DFT results

| crystal | symmetry | method | perceptual lightness L* | a* coordinate in CIELAB color space | color parameter b* | C* value in CIELAB color space |
|---|---|---|---|---|---|---|
| Ca3Pt | Pnma | r2SCAN meta-GGA | 82 | -4 | 13 | 13 |